DFT results

crystal  space group  method  directional harmonic mean hole mass ⟨1/m_h*⟩⁻¹ [m₀]  polycrystalline shear modulus in the Voigt-Reuss-Hill approximation [GPa]  Hill-averaged Young's modulus [GPa]  elastic stiffness c11 [GPa]  elastic stiffness c12 [GPa]
tetragonal ordered MgSn0.5Si0.5N2  I-42m, #121  DFT (PBEsol)  1.348  78.92  203.1  213.4  149.7